formula & symmetry & method & remark & result \\
\hline
RbNa3TiS4 & P-43m & HSEsol & - & cell volume 290.9 Å³; number of atoms in the cell 9 \\
anticotunnite Li$_2$O & - & r2SCAN+D4 & - & unit cell volume (12 atoms) 89.97 Å³; volume per atom 7.498 Å³ \\
cubic Al3 La1 & Pm$\bar{3}$m & WC & - & unit cell volume 85.95 Å³; number of formula units Z 1 \\
Ag4CdHgSi2Se2Te6 & Cm & HSE06 hybrid DFT & - & volume of the unit cell (32 atoms) 965.2 Å³ \\
rhombohedral Ag1 F2 H1 & R$\bar{3}$m & SevenNet-l3i5 (machine-learned potential) & - & unit cell volume (hexagonal axes) 178.9 Å³; number of formula units Z 3; volume per atom 14.91 Å³ \\
Ti6Al2O & P-3m1 & r2SCAN meta-GGA & - & unit cell volume (9 atoms) 135.0 Å³ \\
orthorhombic Au5 Ca1 Pd2 & Pbam & r2SCAN meta-GGA & - & conventional cell volume (16 atoms) 282.7 Å³ \\
orthorhombic Au3 Y2 Zn2 & Cmcm & r2SCAN meta-GGA & - & conventional cell volume (28 atoms) 576.8 Å³; volume per atom 20.60 Å³ \\
triclinic C$_9$H$_5$N & P$\bar{1}$ & r2SCAN+rVV10 & - & volume of the unit cell (Z = 2) 321.6 Å³ \\
monoclinic Al1 In2 O6 Sc1 & C2/m & HSE06 hybrid DFT & - & unit cell volume 219.8 Å³; number of atoms in the cell 20 \\
triclinic Br1 Cd1 Cl2 I3 Ir1 Rb1 & P1 & DFT (PBEsol) & - & unit cell volume 314.9 Å³; number of formula units Z 1 \\
hexagonal Al1 Co1 Nb1 & P6$_3$/mmc & HSE06 hybrid DFT & doubtful: a missing or small moment may come from starting with too little spin, or none & cell volume V 83.41 Å³; number of atoms in the cell 6 \\
monoclinic K1 Sb1 Se3 Th2 & Cc & r2SCAN+rVV10 & - & conventional cell volume 772.0 Å³; number of atoms in the cell 28 \\
tetragonal In1 Lu3 Pt2 Y2 & I4cm & r2SCAN meta-GGA & - & unit cell volume (32 atoms) 796.2 Å³ \\
tetragonal Cu5 Ga2 Ni1 S8 & I$\bar{4}$m2 & r2SCAN meta-GGA & - & unit cell volume (32 atoms) 573.1 Å³ \\
cubic Bi1 N1 Sr3 & Pm$\bar{3}$m & DFT-LDA & - & volume of the unit cell 133.1 Å³; number of atoms in the cell 5; volume per atom 26.63 Å³ \\
rhombohedral Bi1 Cs1 Te2 & R$\bar{3}$m & HSEsol & - & volume of the unit cell (hexagonal axes) 471.7 Å³; number of formula units Z 3; volume per atom 39.31 Å³ \\
tetragonal Mg3 Sc1 & P4/nmm & r2SCAN meta-GGA & - & cell volume 183.9 Å³; number of formula units Z 2; volume per atom 22.99 Å³ \\
orthorhombic Co1 Fe1 Pd1 & Pmm2 & SevenNet-l3i5 (machine-learned potential) & doubtful: it relaxed to a cell whose proportions differ from the given one's by over 8% & cell volume V 78.83 Å³; number of atoms in the cell 6 \\
hexagonal C2 In1 V4 Zn1 & P$\bar{6}$m2 & DFT (PBEsol) & - & volume of the conventional unit cell (8 atoms) 98.34 Å³ \\
Mg7FeV6O14 & P-1 & r2SCAN+U & - & conventional cell volume 270.8 Å³; number of atoms in the cell 28 \\
hexagonal WO3 & P6/mmm & DFT (PBE) & - & unit-cell volume (12 atoms) 182.8 Å³ \\
wurtzite GaP & P63mc & GFN1-xTB (tight binding) & - & unit cell volume (4 atoms) 90.13 Å³ \\
Zn3HgSSe3 & Pm & HSE06 hybrid DFT & - & volume of the conventional unit cell 190.2 Å³; number of formula units Z 1 \\